| formula | space group | method | remark | formation enthalpy [eV atom⁻¹] |
|---|---|---|---|---|
| monoclinic Pd2RhSe6 | C2/m, #12 | r²SCAN+rVV10 | - | -0.33 |
| orthorhombic Th2MoTc2CoSi4 | Ibam, #72 | DFT (r2SCAN) | - | -0.62 |
| orthorhombic Ga2SnGeS6 | Fdd2, #43 | hybrid DFT (HSE06) | - | -0.56 |
| orthorhombic LaY2In | Immm, #71 | DFT (r2SCAN) | - | -0.30 |
| hexagonal Zr4GeC2Se | P-6m2, #187 | DFT (r2SCAN) | - | -1.16 |
| tetragonal Ca4ScAsS4 | P4/nmm, #129 | DFT (r2SCAN) | - | -2.26 |
| rhombohedral YCd2AsO6 | R3, #146 | DFT (r2SCAN) | - | -1.97 |
| BaCu2 | I41/amd | DFT (r2SCAN) | - | 0.01 |
| LiNi4Zn8 | I4/mmm | DFT (r2SCAN) | - | -0.23 |
| monoclinic Fe6OF11 | Cm, #8 | r²SCAN+U | - | -2.45 |
| Fe3Rh | P4/mmm | DFT (r2SCAN) | - | -0.15 |
| La(SH)3 | P63/m | DFT (r2SCAN) | - | -1.03 |
| hexagonal HfNbCS | P-6m2, #187 | DFT (r2SCAN) | - | -1.22 |
| tetragonal CaZrV2O8 | I-4m2, #119 | DFT (r2SCAN) | - | -3.06 |
| rhombohedral CdGa2SiO6 | R3, #146 | optB88-vdW | - | -2.06 |
| monoclinic IrPt | C2/m, #12 | revTPSS | - | 0.02 |
| orthorhombic DyPoBr | Pmmn, #59 | r²SCAN+rVV10 | - | -1.66 |
| monoclinic Ga3AlSb3As | Pm, #6 | LAK | doubtful: it includes the strain energy of another functional's geometry | -0.28 |
| tetragonal Cs2CdCl2F2 | I4/mmm, #139 | r²SCAN+rVV10 | - | -2.42 |
| Pr4Al3Si | Pmm2 | DFT (r2SCAN) | - | -0.54 |
| monoclinic SrZnTe2 | P2_1/c, #14 | DFT (r2SCAN) | - | -1.19 |
| TiNi12Si3 | P4/mmm | DFT (r2SCAN) | - | -0.44 |
| monoclinic Mo4Rh8Co3Ni | Cm, #8 | hybrid DFT (HSE06) | doubtful | -0.22 |
| orthorhombic AlCrS3 | Cmc2_1, #36 | r²SCAN+rVV10 | - | -1.15 |
| BaMgZn2Ga2 | P-3m1 | DFT (r2SCAN) | - | -0.34 |
| trigonal Sc2ZrGa | P-3m1, #164 | DFT (r2SCAN) | - | -0.37 |
| monoclinic Ag2Mg2TeO6 | C2/m, #12 | DFT (r2SCAN) | - | -1.59 |
| orthorhombic CsAuHgSe2 | Cmme, #67 | DFT (r2SCAN) | - | -0.66 |
| monoclinic RbKAuP | P2_1/m, #11 | rev-vdW-DF2 | - | -0.49 |
| CaCuO2 | P4/mmm | DFT (PBEsol) | - | -1.88 |
| hexagonal YbNi4B | P6/mmm, #191 | DFT (r2SCAN) | - | -0.39 |
| hexagonal Sc3Hf2Sb3 | P6_3/mcm, #193 | DFT (r2SCAN) | - | -0.82 |